ZrTaCSn (P3m1), P3m1 order with 17% unlike pairs
functional: PBEsol
density of states within about 0.4 eV of the Fermi level: 0.443 states/eV per atom

FeNi2Te4 (C2/m)
functional: optB86b-vdW
density of states within about 0.2 eV of the Fermi level: 0.810 states/eV per atom

Fe6V12O35 (P1)
functional: r2SCAN+U
net moment: 0.00 μB/atom

CaLa4Bi5 (Immm)
functional: r2SCAN+rVV10
states at the Fermi level per eV per atom of its element (Ca 3d): 0.19
states at the Fermi level per eV per atom of its element (La 5d): 0.19
states at the Fermi level per eV per atom of its element (La 4f): 0.094
states at the Fermi level per eV per atom of its element (Bi 6s): 0.002
states at the Fermi level per eV per atom of its element (Bi 6p): 0.61

CaF2 (Fm-3m), La on Ca's site
functional: r²SCAN
transition level above valence band (+1/0): 7.37 eV

Cs6Au3BrCl2 (C2/m)
functional: r2SCAN+rVV10
mean Bader charge (Cs): 0.81 e
mean Bader charge (Au): -0.78 e
mean Bader charge (Br): -0.82 e
mean Bader charge (Cl): -0.85 e

LaY4As5 (C2/m)
functional: r2SCAN+rVV10
elastic constant (C44): 48.7 GPa
elastic constant (C55): 59.2 GPa
elastic constant (C66): 74.3 GPa
elastic constant (C15): -7.3 GPa
elastic constant (C25): -15.6 GPa
elastic constant (C35): 22.3 GPa

silicon-I, germanium on a lattice site neighboring nitrogen on a lattice site
functional: HSE06
net spin moment (charge +1): 0 μB
net spin moment (charge 0): 1 μB
net spin moment (charge -1): 0 μB

KLi2VS4 (Ama2)
functional: r2SCAN+rVV10
electron mass (along c): 1.9 m_e
electron mass (along a): 2.9 m_e
electron mass (along b): 10 m_e

BaCaO2 (Pnma), Ce on Ca's site, in the growth that favours it most
functional: r2SCAN with HSE06 band edges
remark: further charges may be stable
formation energy with Fermi level at valence band top (charge +2): -5.81 eV
formation energy with Fermi level at valence band top (charge +1): -3.38 eV

Tm2Cu(SO4)2(TeO3)2 (P-1), at 300 K
functional: r²SCAN
lattice thermal conductivity within one 100 nm grain (a): 2.0 W/(m K)
lattice thermal conductivity within one 100 nm grain (b): 1.4 W/(m K)
lattice thermal conductivity within one 100 nm grain (c): 1.4 W/(m K)

CuMgP2O7 (P21/c)
functional: r²SCAN
electron mass (along b): 16 m_e

C12H12CdCl2N2O2 (P-1), p-type conduction
functional: HSE06 + SOC
highest power factor over relaxation time (300 K): 5.1 ×10¹⁰ W/(m K² s)
highest power factor over relaxation time (600 K): 7.0 ×10¹⁰ W/(m K² s)
highest power factor over relaxation time (900 K): 7.5 ×10¹⁰ W/(m K² s)

AlCrW2O8 (P2/c)
functional: r2SCAN+U
energy of formation: -2.42 eV/atom

C16H10N4 (P-1)
functional: r2SCAN+rVV10 shifted to the HSE06 gap
refractive index at long wavelengths: 2.06
electronic permittivity: 4.23
refractive index at 589 nm: 2.24
birefringence at long wavelengths: 0.956
birefringence at 589 nm: 1.250
onset of direct absorption at 1 per μm: 2.55 eV

HoN (holmium nitride) (Fm-3m)
functional: r²SCAN
shear modulus: 139 GPa
Young's modulus: 332 GPa
Poisson ratio: 0.19
density: 10.4 g/cm³
hydrostatic bulk modulus: 179 GPa
universal anisotropy index: 0.00
experiment: density 10.26 g/cm³ (cubic, theoretical density)

amorphous Ge27S73
functional: r2SCAN+rVV10
remark: a learned potential made the glass; this method failed its lab check; its conductivities tend to be low
Allen-Feldman thermal conductivity (100 K): 0.140 W/(m K)
Allen-Feldman thermal conductivity (150 K): 0.158 W/(m K)
Allen-Feldman thermal conductivity (200 K): 0.168 W/(m K)
Allen-Feldman thermal conductivity (250 K): 0.174 W/(m K)
Allen-Feldman thermal conductivity (400 K): 0.182 W/(m K)
Allen-Feldman thermal conductivity (500 K): 0.184 W/(m K)

GdFe4B (P6/mmm)
functional: PBEsol+DMFT at 600 K with a fixed double counting, paramagnetic
paramagnet's gap by DMFT: 0.0 eV
largest instantaneous local moment along one axis by DMFT: 2.35 μB
paramagnet's largest lasting local moment along one axis by DMFT: 1.77 μB

MgPt2Ni (P4/mmm), spins ferromagnetic
functional: r²SCAN
volume: 14.1 Å³/atom

BaLa5 (P4/mmm)
functional: r²SCAN
lowest plasmon: 8.70 eV
plasmonic quality −ε1/ε2 at 633 nm: 0.62
sunlight absorbed by an opaque piece: 30 %
daylight through a 10 nm film: 25 %

PuTe3 (Cmcm)
functional: r2SCAN+rVV10
bulk modulus: 45 GPa

Bi2MoSbO8 (Cmmm)
functional: r2SCAN+U shifted to the HSE06 gap
refractive index at long wavelengths: 2.49
electronic permittivity: 6.20
refractive index at 589 nm: 2.79
birefringence at long wavelengths: 0.420
birefringence at 589 nm: 0.595
onset of direct absorption at 1 per μm: 2.30 eV

SrTeO4 (strontium tellurate) (Pbcn), chlorine atom occupying an oxygen lattice site, site 8d at 0.21 0.33 0.13, in the growth that favours it most
functional: r2SCAN with HSE06 band edges
remark: further charges may be stable
formation energy with Fermi level in mid gap: 1.12 eV

Ca2Cu9Zn3 (C222)
functional: r²SCAN
nearest neighbours (Cu–Cu): 2.43 Å
nearest neighbours (Cu–Zn): 2.47 Å
nearest neighbours (Zn–Zn): 2.47 Å
nearest neighbours (Ca–Cu): 2.78 Å